Computed values

Formula; Symmetry; Theory; Result
hcp Mg; -; PBE; "cell volume V (2 atoms) 45.57 Å³; volume per atom 22.79 Å³"
Cu3AsSe4; Pmn21, orthorhombic; r2SCAN; "cell volume V 341.4 Å³; number of formula units Z 2"
ZrBeSi; P63/mmc, hexagonal; r2SCAN; "cell volume V (6 atoms) 87.18 Å³; volume per atom 14.53 Å³"
Mg3La4Ge; P4/mmm; PBEsol; "cell volume V 229.1 Å³; number of atoms in the cell 8"
La12Bi3PaO28; C2/m, monoclinic; r2SCANh; "cell volume V (88 atoms) 1408 Å³; volume per atom 16.00 Å³"
RbSnBi; Cmc21, orthorhombic; PET-OMat-S+D3(BJ) (machine-learned potential); cell volume V (12 atoms) 484.6 Å³
In3GaAs3Sb; Pm, monoclinic; SOGGA11; cell volume V (8 atoms) 231.7 Å³
FePt5; P4/mmm, tetragonal; PBEsol; "cell volume V 86.96 Å³; number of formula units Z 1; volume per atom 14.49 Å³"
Mn3N; P6322, hexagonal; r2SCAN; cell volume V (Z = 2) 94.48 Å³
GeBiGaS4; I-4m2, tetragonal; PET-MAD-S 1.6 (machine-learned potential); "cell volume V 306.0 Å³; number of formula units Z 2"
CaYSe2; P4/mmm, tetragonal; LDA; cell volume V (Z = 1) 92.24 Å³
BeFeF4; Cmcm, orthorhombic; r2SCAN+rVV10; "cell volume V 269.3 Å³; number of atoms in the cell 24"